Computed values

MgAgAs-type ErNiSb, conduction-band electrons | r2SCAN+SOC (remark: The undoped crystal's own electrons and holes change the coefficient by 10 μV/K or more up to 10¹⁹ per cm³ at 600 K and up to 10²⁰ at 900 K, and the second set's often at heavier doping and lower temperature too. Those values, of which some even have their sign reversed, hang on the gap, and on giving electrons and holes the same relaxation time. In the DFT code and without spin-orbit coupling, HSE06 gives these bands a gap of 0.42 eV) | (S²σ/τ)_max at T = 300 K 23 ×10¹⁰ W/(m K² s) | (S²σ/τ)_max at T = 600 K 58 ×10¹⁰ W/(m K² s) | (S²σ/τ)_max at T = 900 K 97 ×10¹⁰ W/(m K² s)
tungsten molybdenum sulfide (WMoS4) in Amm2, conduction-band electrons | HSE06+SOC | (S²σ/τ)_max at T = 300 K 22 ×10¹⁰ W/(m K² s) | (S²σ/τ)_max at T = 600 K 55 ×10¹⁰ W/(m K² s) | (S²σ/τ)_max at T = 900 K 84 ×10¹⁰ W/(m K² s)
Cs2SiSe4 in C2/m, hole transport | r2SCAN+SOC | (S²σ/τ)_max at T = 300 K 11 ×10¹⁰ W/(m K² s) | (S²σ/τ)_max at T = 600 K 15 ×10¹⁰ W/(m K² s) | (S²σ/τ)_max at T = 900 K 16 ×10¹⁰ W/(m K² s)
magnesium cadmium telluride (Mg3CdTe4) in P-43m, conduction-band electrons | HSE06+SOC | maximum S²σ/τ at 300 K for abs(S) ≥ 100 μV/K 1.7 ×10¹⁰ W/(m K² s) | maximum S²σ/τ at 600 K for abs(S) ≥ 100 μV/K 5.2 ×10¹⁰ W/(m K² s) | maximum S²σ/τ at 900 K for abs(S) ≥ 100 μV/K 14 ×10¹⁰ W/(m K² s)
sodalite-type Ca4Al6O13, conduction-band electrons | r2SCAN+SOC | (S²σ/τ)_max at T = 300 K 2.9 ×10¹⁰ W/(m K² s) | (S²σ/τ)_max at T = 600 K 8.0 ×10¹⁰ W/(m K² s) | (S²σ/τ)_max at T = 900 K 14 ×10¹⁰ W/(m K² s)
matlockite-type BaHCl, conduction-band electrons | r2SCAN+SOC | (S²σ/τ)_max at T = 300 K 3.2 ×10¹⁰ W/(m K² s) | (S²σ/τ)_max at T = 600 K 9.0 ×10¹⁰ W/(m K² s) | (S²σ/τ)_max at T = 900 K 16 ×10¹⁰ W/(m K² s)
MgGa2TeO6 in C2/c, hole transport | r2SCAN+SOC | (S²σ/τ)_max at T = 300 K 19 ×10¹⁰ W/(m K² s) | (S²σ/τ)_max at T = 600 K 24 ×10¹⁰ W/(m K² s) | (S²σ/τ)_max at T = 900 K 24 ×10¹⁰ W/(m K² s)
defect chalcopyrite CdGa2Te4, hole transport | r2SCAN+SOC | (S²σ/τ)_max at T = 300 K 6.2 ×10¹⁰ W/(m K² s) | (S²σ/τ)_max at T = 600 K 20 ×10¹⁰ W/(m K² s) | (S²σ/τ)_max at T = 900 K 36 ×10¹⁰ W/(m K² s)
CuAu-ordered CuInTe2 in P-4m2, conduction-band electrons | HSE06+SOC | maximum S²σ/τ at 900 K for abs(S) ≥ 100 μV/K 24 ×10¹⁰ W/(m K² s)
Tl2GeS3 in P-1, holes | r2SCAN+SOC | (S²σ/τ)_max at T = 300 K 12 ×10¹⁰ W/(m K² s) | (S²σ/τ)_max at T = 600 K 30 ×10¹⁰ W/(m K² s) | (S²σ/τ)_max at T = 900 K 44 ×10¹⁰ W/(m K² s)
zinc gold oxide (ZnAu2O4) in I41/a, hole transport | r2SCAN+SOC | (S²σ/τ)_max at T = 300 K 50 ×10¹⁰ W/(m K² s) | (S²σ/τ)_max at T = 600 K 71 ×10¹⁰ W/(m K² s) | (S²σ/τ)_max at T = 900 K 77 ×10¹⁰ W/(m K² s)
Na2BO2(OH) in Pnma, hole transport | r2SCAN+SOC | (S²σ/τ)_max at T = 300 K 16 ×10¹⁰ W/(m K² s) | (S²σ/τ)_max at T = 600 K 25 ×10¹⁰ W/(m K² s) | (S²σ/τ)_max at T = 900 K 25 ×10¹⁰ W/(m K² s)